Computed values

| formula | symmetry | functional | remark | result |
|---|---|---|---|---|
| Pt4Te3SSe4 | Cm | r²SCAN+D3(BJ) | - | unit cell volume 533.8 Å³; number of atoms in the cell 24 |
| CuAg2 | Fmmm | SOGGA | doubtful: the cells may differ in a second way, such as a distortion that only some of them made, so their differences needn't come from the stated change | volume of the conventional unit cell (12 atoms) 176.6 Å³ |
| Sc5AlN6 | C2/m | GGA-PBEsol | - | conventional cell volume 258.0 Å³; number of atoms in the cell 24 |
| Mn2C | I4/mcm | r²SCAN | doubtful | cell volume V 113.7 Å³; number of atoms in the cell 12 |
| CsNa2TaSe4 | I-42m | AM05 | - | volume of the unit cell 534.5 Å³; number of formula units Z 2; volume per atom 33.41 Å³ |
| SnZnO2 | P4mm | rev-vdW-DF2 | - | unit cell volume 205.7 Å³; number of formula units Z 3 |
| ScZrRuAu | P4mm | MACE-MPA-0 (machine-learned potential) | - | cell volume (4 atoms) 74.22 Å³; volume per atom 18.55 Å³ |
| La4SbAsS2 | P2/m | r²SCAN+rVV10 | - | volume of the unit cell 229.0 Å³; number of formula units Z 1 |